Computed values

Calculations on amorphous Ge9Ga8S46.5Te36.5 with r2SCAN+D3 (remark: a learned potential made the glass) yield an energy of formation of -0.148 eV atom⁻¹.
Calculations on amorphous Sb25Te66Se9 with r2SCAN+D3 (remark: a learned potential made the glass) yield an energy of formation of 0.007 eV atom⁻¹.
With r2SCAN meta-GGA, we obtain for amorphous Mg17.6Si12.7Al10.7O59 (remark: a learned potential made the glass) an energy of formation of -2.975 eV atom⁻¹.
With r2SCAN meta-GGA, we obtain for amorphous Mg23.2Si13.7Al2.5Ti2.1O58.5 (remark: a learned potential made the glass) an energy of formation of -2.943 eV atom⁻¹.
With r2SCAN+D3, we obtain for amorphous GeAsTe (atomic ratio Ge:As:Te = 32:10:58) (remark: a learned potential made the glass) an energy of formation of 0.064 eV atom⁻¹.